Computed values

Within the Bethe-Salpeter equation (on r2SCAN's bands), lithium tantalum oxide (Li₅TaO₅) [C2/m] is found to have an E_b^BSE (lowest singlet exciton) of 1.228 eV, a total oscillator strength f_tot of the first bright exciton of 0.29 per nm³, a lowest bright exciton oscillator strength for optimally polarised light of 0.9 per nm³ and a singlet–triplet energy gap ΔE_ST of 128.2 meV.

scandium indium sulfide (ScInS₂) [P6₃/mmc] was studied in HSE06, where its calculated E_g equals 0.92 eV.

Within r2SCAN+rVV10, intermetallic Th₂Mg₃Bi₃ [P6₃/mcm] is found to have a mean atomic volume of 29.3 Å³ per atom.

Within r2SCAN, barium calcium copper fluoride (Ba₂CaCu₃F₁₄) [C2/c] is found to have a ⟨V_Bader⟩(Ba) of 23.2 Å^3, a ⟨V_Bader⟩(Ca) of 11.3 Å^3, a ⟨V_Bader⟩(Cu) of 7.4 Å^3 and a ⟨V_Bader⟩(F) of 13.1 Å^3.